{"formula": "Ta2S", "sg": "P4/nmm", "xc": "r²SCAN+D4", "cell volume V (Z = 2) [Å³]": 102.4}
{"formula": "NbPd14Ag", "sg": "P4/mmm", "xc": "DFT (r2SCAN)", "volume of the conventional unit cell (16 atoms) [Å³]": 242.6, "volume per atom [Å³]": 15.16}
{"formula": "Tc3Ru", "sg": "P6_3/mmc", "xc": "DFT (r2SCAN)", "unit-cell volume (8 atoms) [Å³]": 112.1}
{"formula": "MgZn7Sn8As16", "sg": "I-4", "xc": "HSEsol", "volume of the conventional unit cell [Å³]": 1599, "number of formula units Z": 2}
{"formula": "LaMnO3", "sg": "R-3c", "xc": "DFT (r2SCAN)", "unit cell volume (hexagonal axes, Z = 6) [Å³]": 359.0, "volume per atom [Å³]": 11.97}
{"formula": "La2NiSnO6", "sg": "P2_1/c", "xc": "r²SCAN+U", "conventional cell volume [Å³]": 259.0, "number of atoms in the cell": 20}
{"formula": "LuAP", "sg": "R3c", "xc": "PET-OMat-S (machine-learned potential)", "volume of the unit cell (hexagonal axes, 30 atoms) [Å³]": 309.7}
{"formula": "Au3Cu2", "sg": "P-3m1", "xc": "DFT (r2SCAN)", "volume of the unit cell (5 atoms) [Å³]": 82.07, "volume per atom [Å³]": 16.41}
{"formula": "Ta2Te", "sg": "P4/nmm", "xc": "rev-vdW-DF2", "volume of the unit cell (6 atoms) [Å³]": 129.6}
{"formula": "carbon diselenide", "sg": "R-3c", "xc": "HSE06+D3", "cell volume (hexagonal axes) [Å³]": 2466, "number of formula units Z": 24}
{"formula": "HfTaN2", "sg": "P-3m1", "xc": "DFT-LDA", "unit cell volume (Z = 1) [Å³]": 43.31}
{"formula": "V3In2Sn5", "sg": "P6/mmm", "xc": "DFT (r2SCAN)", "unit cell volume (10 atoms) [Å³]": 274.2}
{"formula": "Ag2In2SiS6", "sg": "Cc", "xc": "DFT (r2SCAN)", "unit cell volume [Å³]": 1018, "number of atoms in the cell": 44}
{"formula": "SbSi4Te5", "sg": "Immm", "xc": "r²SCAN+rVV10", "volume of the unit cell (Z = 2) [Å³]": 506.4}
{"formula": "ZrGe2SiO8", "sg": "C2", "xc": "MACE-MPA-0 (machine-learned potential)", "volume of the unit cell [Å³]": 433.3, "number of formula units Z": 2}
{"formula": "Np2AsH2S", "sg": "P-3m1", "xc": "DFT (r2SCAN)", "volume of the conventional unit cell (6 atoms) [Å³]": 99.36}